Calculated properties

monoclinic TiNb5 (C2/m) / r²SCAN / second-order elastic constant C11: 227 GPa / second-order elastic constant C12: 134 GPa / second-order elastic constant C13: 127 GPa / second-order elastic constant C22: 198 GPa / second-order elastic constant C23: 157 GPa / second-order elastic constant C33: 203 GPa
monoclinic Rb2Li2CeO4 (C2/m) / r²SCAN / second-order elastic constant C46: -2.2 GPa
rhombohedral Ca2Au2Zn15 (R-3m) / r²SCAN / second-order elastic constant C11: 147 GPa / second-order elastic constant C12: 56.6 GPa / second-order elastic constant C13: 48.8 GPa / second-order elastic constant C33: 156 GPa / second-order elastic constant C44: 30.8 GPa / second-order elastic constant C14: 0.2 GPa
tetragonal Sc2AgIn (P4/mmm) / r²SCAN / second-order elastic constant C11: 145 GPa / second-order elastic constant C12: 26.0 GPa / second-order elastic constant C13: 70.8 GPa / second-order elastic constant C33: 99.3 GPa / second-order elastic constant C44: 59.6 GPa / second-order elastic constant C66: 17.9 GPa
C5H10ClN3 (P21/c) / r2SCAN+rVV10 / second-order elastic constant C11: 19.4 GPa / second-order elastic constant C12: 12.4 GPa / second-order elastic constant C13: 13.6 GPa / second-order elastic constant C22: 25.4 GPa / second-order elastic constant C23: 14.2 GPa / second-order elastic constant C33: 31.7 GPa
triclinic Cu3TaNbO8 (P1) / r²SCAN / second-order elastic constant C24: 25.7 GPa / second-order elastic constant C25: -20.3 GPa / second-order elastic constant C26: 21.8 GPa / second-order elastic constant C34: 11.0 GPa / second-order elastic constant C35: -33.0 GPa / second-order elastic constant C36: 9.3 GPa
monoclinic RhGeTe (P21/c) / r²SCAN / second-order elastic constant C11: 211 GPa / second-order elastic constant C12: 64.6 GPa / second-order elastic constant C13: 66.3 GPa / second-order elastic constant C22: 265 GPa / second-order elastic constant C23: 62.0 GPa / second-order elastic constant C33: 206 GPa
triclinic SnP15 (P-1) / r2SCAN+rVV10 / second-order elastic constant C24: 4.1 GPa / second-order elastic constant C25: -4.7 GPa / second-order elastic constant C26: 33.7 GPa / second-order elastic constant C34: -2.6 GPa / second-order elastic constant C35: 5.0 GPa / second-order elastic constant C36: 0.5 GPa